formula, theory, result
P4/nmm BiOCl(001) covered by Pm-3m ScPt(110), r²SCAN+rVV10, closest atomic contact across the interface 2.62 angstrom
I4_1/a CaWO4(101) covered by Cmcm SrSn(001), r²SCAN+rVV10, closest atomic contact across the interface 2.45 angstrom; interface dipole 0.886 eV
R-3c IrF3(0001) covered by Fm-3m Ag(111), r²SCAN+rVV10, closest atomic contact across the interface 2.35 angstrom; interface dipole -2.04 eV
P6_3/m Nb3S4(11-20) covered by I4_1md TaAs(001), r²SCAN+rVV10, closest atomic contact across the interface 2.28 angstrom
I4/mmm Pt2Si(100) on Fm-3m NiO(100), r²SCAN+rVV10, closest atomic contact across the interface 1.72 angstrom; interface dipole 0.97 eV
P6_3mc CdSe(11-20) covered by Cmcm ZrSi2(010), r²SCAN+rVV10, closest atomic contact across the interface 2.80 angstrom
Fm-3m Pt(110) on Pnma SrTa2O6(100), r²SCAN+rVV10, closest atomic contact across the interface 2.00 angstrom; interface dipole 0.877 eV
P2_1/c La2SiO5(010) covered by P3_221 SiO2(01-11), r²SCAN+rVV10, closest atomic contact across the interface 1.67 angstrom
Fm-3m VN(100) on Fm-3m Mg2Si(110), r²SCAN+rVV10, closest atomic contact across the interface 2.15 angstrom; interface dipole -0.135 eV
P-4m2 AlGaAs2(100) [zincblende (110)] covered by P4_132 Ta3Al2C(110), r²SCAN+rVV10, closest atomic contact across the interface 2.12 angstrom; interface dipole -0.31 eV
P63/mmc Mo2GaC(10-10) on I-42d CdSnAs2(101), r²SCAN+rVV10, closest atomic contact across the interface 2.57 angstrom; interface dipole -0.43 eV
Pnma NdGaO3(001) covered by Fm-3m Al(110), r²SCAN+rVV10, closest atomic contact across the interface 1.76 angstrom; interface dipole -0.02 eV
Pm-3m SrTiO3(110) covered by P-6m2 WC(10-10), r²SCAN+rVV10, closest atomic contact across the interface 1.41 angstrom; interface dipole 1.56 eV
F-43m BAs(111)B on P3121 BaZnO2(10-10), r²SCAN+rVV10, closest atomic contact across the interface 1.23 angstrom; interface dipole 3.35 eV
P4_2/mbc PdSe(110) covered by Pnma BiF3(101), r²SCAN+rVV10, closest atomic contact across the interface 3.00 angstrom
P4/nmm WO3(001) covered by P-43m Cu3VS4(100), r²SCAN+rVV10, closest atomic contact across the interface 2.02 angstrom
Ia-3 Y2O3(110) covered by R-3m HgIn(01-12), r²SCAN+rVV10, closest atomic contact across the interface 2.21 angstrom; interface dipole 1.93 eV
Pm-3m CsHgF3(100) covered by Fm-3m Pt(100), r²SCAN+rVV10, closest atomic contact across the interface 2.04 angstrom; interface dipole 0.485 eV
P6_3mc CdS(0001)A covered by Fddd TiGe2(001), r²SCAN+rVV10, closest atomic contact across the interface 2.34 angstrom
P-4m2 AlGaAs2(112) [zincblende (110)] covered by P2_13 RhSi(110), r²SCAN+rVV10, closest atomic contact across the interface 2.35 angstrom; interface dipole 0.45 eV
Pnnm FeP2(101) covered by I4_1md NbAs(001), r²SCAN+rVV10, closest atomic contact across the interface 2.35 angstrom
Fm-3m NbC(100) on C2/m AlNbO4(110), r²SCAN+rVV10, closest atomic contact across the interface 2.22 angstrom; interface dipole -0.887 eV
Fm-3m PoO2(111) covered by Fm-3m Au(111), r²SCAN+rVV10, closest atomic contact across the interface 2.22 angstrom; interface dipole 0.123 eV
Cmc2_1 Ca3Ti2O7(100) covered by Cmce Ga(001), r²SCAN+rVV10, closest atomic contact across the interface 1.98 angstrom; interface dipole 2.49 eV
R-3m CuRhO2(10-14) on F-43m SiGe(110), r²SCAN+rVV10, closest atomic contact across the interface 1.62 angstrom
Fm-3m PbS(100) covered by Pm-3m PrHg(100), r²SCAN+rVV10, closest atomic contact across the interface 2.75 angstrom; interface dipole -0.937 eV
I4/mmm MoSi2(001) on I-42d SiO2(110), r²SCAN+rVV10, closest atomic contact across the interface 1.65 angstrom